Computed values

compound & symmetry & case & theory & remark & surface energy [J/m^2] \\
\hline
Ca2AgZn3 & Cm & (001) surface & r2SCAN & - & 0.7 \\
Ti4SnBiN2 & P-6m2 & (11-20) surface, 4.8 Å film & HSE06 & doubtful: it includes the strain energy of another functional's geometry & 1.3 \\
Chevrel-phase YMo6S8 & - & (01-12) facet, top layer S, then half a layer of S and Mo & r2SCAN & - & 0.7 \\
SiTeS & Ima2 & (010) surface & r2SCAN+rVV10 & - & 0.1 \\